When C4H4N2 [Pna21] is calculated with r2SCAN+rVV10, the cell volume V is 380.8 Å³ and the number of formula units Z is 4.
When Cs4UNp3Se8 [R-3m] is calculated with r2SCAN+rVV10, the cell volume V (hexagonal axes) is 1626 Å³, the number of formula units Z is 3 and the volume per atom is 33.88 Å³.